Computed values

Q: What does r²SCAN+rVV10 give for 2H-WTe2?
A: The unit cell volume (6 atoms) is 154.2 Å³.

Task: estimate the DFT (r2SCAN) result for Ir3RuSi2 [No. 26].
Answer: unit cell volume (Z = 2) 159.8 Å³

Q: What does DFT (r2SCAN) give for Zn2LaSr [No. 225]?
A: The unit cell volume (16 atoms) is 441.0 Å³.

Task: estimate the GFN1-xTB (tight binding) result for Pb4SSeTe2 [No. 69].
Answer: unit cell volume 1740 Å³ and number of formula units Z 8

Task: estimate the rVV10 result for Pt2STe3 [No. 12].
Answer: unit cell volume 640.8 Å³ and number of atoms in the cell 24

Task: estimate the MACE-MPA-0+D3(BJ) (machine-learned potential) result for orthorhombic SnCd2O4.
Answer: unit cell volume (Z = 2) 180.8 Å³ and volume per atom 12.91 Å³

Task: estimate the PET-MAD-S 1.6 (machine-learned potential) result for AlGaN2 [P3m1].
Answer: unit cell volume 43.62 Å³ and number of formula units Z 1

Q: What does r²SCAN+rVV10 give for ErY2In3Te6 [C2/m]?
A: The unit cell volume (24 atoms) is 793.2 Å³ and the volume per atom is 33.05 Å³.